Simulation summary

[r²SCAN] yttrium scandium aluminum carbide Y2ScAlC (P4/mmm, tetragonal): partial DOS of Y 4d states at E_F per eV and Y atom = 0.18, partial DOS of Sc 3d states at E_F per eV and Sc atom = 0.19, partial DOS of Al 3p states at E_F per eV and Al atom = 0.15, partial DOS of C 2p states at E_F per eV and C atom = 0.010
[r²SCAN+rVV10] La3As2Se (Immm, orthorhombic): partial DOS of La 5d states at E_F per eV and La atom = 0.46, partial DOS of La 4f states at E_F per eV and La atom = 0.074, partial DOS of As 4s states at E_F per eV and As atom = 0.001, partial DOS of As 4p states at E_F per eV and As atom = 0.072, partial DOS of Se 4p states at E_F per eV and Se atom = 0.043
[r²SCAN] Ba-Ag-Zn compound Ba3Ag3Zn8 (Immm, orthorhombic): partial DOS of Ba 5d states at E_F per eV and Ba atom = 1.01, partial DOS of Ag 4d states at E_F per eV and Ag atom = 0.040, partial DOS of Zn 3d states at E_F per eV and Zn atom = 0.007
[r²SCAN] Mn-Al compound Mn5Al (Cmmm, orthorhombic): partial DOS of Mn 3d states at E_F per eV and Mn atom = 0.57, partial DOS of Al 3p states at E_F per eV and Al atom = 0.32
[r²SCAN] Y-Pd-In compound Y2Pd2In (P4/mbm, tetragonal): partial DOS of Y 4d states at E_F per eV and Y atom = 0.62, partial DOS of Pd 4d states at E_F per eV and Pd atom = 0.12, partial DOS of In 5s states at E_F per eV and In atom = 0.035, partial DOS of In 5p states at E_F per eV and In atom = 0.61
[r²SCAN] Sc8P4Se3 (C2/m, monoclinic): partial DOS of Sc 3d states at E_F per eV and Sc atom = 0.74, partial DOS of P 3p states at E_F per eV and P atom = 0.066, partial DOS of Se 4p states at E_F per eV and Se atom = 0.066
[r²SCAN] yttrium titanium germanide Y2Ti3Ge4 (P21/c, monoclinic): partial DOS of Y 4d states at E_F per eV and Y atom = 0.56, partial DOS of Ti 3d states at E_F per eV and Ti atom = 1.04, partial DOS of Ge 4s states at E_F per eV and Ge atom = 0.008, partial DOS of Ge 4p states at E_F per eV and Ge atom = 0.12
[r²SCAN] europium platinum silicide Eu2Pt3Si5 (Ibam, orthorhombic): partial DOS of Eu 5d states at E_F per eV and Eu atom = 0.29, partial DOS of Eu 4f states at E_F per eV and Eu atom = 0.97, partial DOS of Pt 5d states at E_F per eV and Pt atom = 0.14, partial DOS of Si 3p states at E_F per eV and Si atom = 0.18
[r²SCAN] FeNi2PtN (P4/mmm): partial DOS of Fe 3d states at E_F per eV and Fe atom = 0.48, partial DOS of Ni 3d states at E_F per eV and Ni atom = 0.69, partial DOS of Pt 5d states at E_F per eV and Pt atom = 0.33, partial DOS of N 2p states at E_F per eV and N atom = 0.19
[r²SCAN] Y-Pt-Zn compound YPtZn4 (Cmcm, orthorhombic): partial DOS of Y 4d states at E_F per eV and Y atom = 1.05, partial DOS of Pt 5d states at E_F per eV and Pt atom = 0.18, partial DOS of Zn 3d states at E_F per eV and Zn atom = 0.009
[r²SCAN] Sr-Co-Rh-In compound Sr2CoRhIn4 (Amm2, orthorhombic): partial DOS of Sr 4d states at E_F per eV and Sr atom = 0.35, partial DOS of Co 3d states at E_F per eV and Co atom = 0.64, partial DOS of Rh 4d states at E_F per eV and Rh atom = 0.47, partial DOS of In 5s states at E_F per eV and In atom = 0.052, partial DOS of In 5p states at E_F per eV and In atom = 0.43
[r²SCAN] titanium nickel silicide TiNi9Si2 (P4/mmm, tetragonal): partial DOS of Ti 3d states at E_F per eV and Ti atom = 0.088, partial DOS of Ni 3d states at E_F per eV and Ni atom = 0.47, partial DOS of Si 3p states at E_F per eV and Si atom = 0.12
[r²SCAN] barium aluminum germanide Ba2Al2Ge3 (C2/m, monoclinic): partial DOS of Ba 5d states at E_F per eV and Ba atom = 0.25, partial DOS of Al 3p states at E_F per eV and Al atom = 0.097, partial DOS of Ge 4s states at E_F per eV and Ge atom = 0.010, partial DOS of Ge 4p states at E_F per eV and Ge atom = 0.61
[r²SCAN] Y-Pd-In compound Y5Pd4In (P4/mmm, tetragonal): partial DOS of Y 4d states at E_F per eV and Y atom = 0.64, partial DOS of Pd 4d states at E_F per eV and Pd atom = 0.17, partial DOS of In 5s states at E_F per eV and In atom = 0.023, partial DOS of In 5p states at E_F per eV and In atom = 0.29
[r²SCAN] Ba-Au-Sn compound BaAuSn4 (Cmcm, orthorhombic): partial DOS of Ba 5d states at E_F per eV and Ba atom = 0.33, partial DOS of Au 5d states at E_F per eV and Au atom = 0.094, partial DOS of Sn 5s states at E_F per eV and Sn atom = 0.069, partial DOS of Sn 5p states at E_F per eV and Sn atom = 0.50
[r²SCAN] Y-Co-Ga compound YCo3Ga2 (Cmmm, orthorhombic): partial DOS of Y 4d states at E_F per eV and Y atom = 0.26, partial DOS of Co 3d states at E_F per eV and Co atom = 0.41, partial DOS of Ga 4s states at E_F per eV and Ga atom = 0.004, partial DOS of Ga 4p states at E_F per eV and Ga atom = 0.16
[r²SCAN] Fe-Rh-Ir compound FeRh9Ir2 (P4/mmm, tetragonal): partial DOS of Fe 3d states at E_F per eV and Fe atom = 0.50, partial DOS of Rh 4d states at E_F per eV and Rh atom = 0.94, partial DOS of Ir 5d states at E_F per eV and Ir atom = 1.16
[r²SCAN] Hf-Ru-Pt compound Hf3Ru2Pt (P4/mmm, tetragonal): partial DOS of Hf 5d states at E_F per eV and Hf atom = 0.54, partial DOS of Ru 4d states at E_F per eV and Ru atom = 0.33, partial DOS of Pt 5d states at E_F per eV and Pt atom = 0.48
[r²SCAN+rVV10] La8GeSb5 (I-4, tetragonal): partial DOS of La 5d states at E_F per eV and La atom = 1.53, partial DOS of La 4f states at E_F per eV and La atom = 0.14, partial DOS of Ge 4s states at E_F per eV and Ge atom = 0.010, partial DOS of Ge 4p states at E_F per eV and Ge atom = 0.24, partial DOS of Sb 5s states at E_F per eV and Sb atom = 0.010, partial DOS of Sb 5p states at E_F per eV and Sb atom = 0.15
[r²SCAN+rVV10] PdRh3Te8 (C2/m): partial DOS of Pd 4d states at E_F per eV and Pd atom = 0.12, partial DOS of Rh 4d states at E_F per eV and Rh atom = 0.30, partial DOS of Te 5s states at E_F per eV and Te atom = 0.014, partial DOS of Te 5p states at E_F per eV and Te atom = 0.48
[r²SCAN+rVV10] V3Te4Se2 (C2/m, monoclinic): partial DOS of V 3d states at E_F per eV and V atom = 0.52, partial DOS of Te 5s states at E_F per eV and Te atom = 0.010, partial DOS of Te 5p states at E_F per eV and Te atom = 0.30, partial DOS of Se 4p states at E_F per eV and Se atom = 0.11
[r²SCAN] FeB-type HfSi (Pnma, orthorhombic): partial DOS of Hf 5d states at E_F per eV and Hf atom = 0.29, partial DOS of Si 3p states at E_F per eV and Si atom = 0.055
[r²SCAN] YPd4Au8 (I4/mmm): partial DOS of Y 4d states at E_F per eV and Y atom = 0.29, partial DOS of Pd 4d states at E_F per eV and Pd atom = 0.29, partial DOS of Au 5d states at E_F per eV and Au atom = 0.090
[r²SCAN] MnSnS2 (R-3m): partial DOS of Mn 3d states at E_F per eV and Mn atom = 0.48, partial DOS of Sn 5s states at E_F per eV and Sn atom = 0.092, partial DOS of Sn 5p states at E_F per eV and Sn atom = 0.36, partial DOS of S 3p states at E_F per eV and S atom = 0.39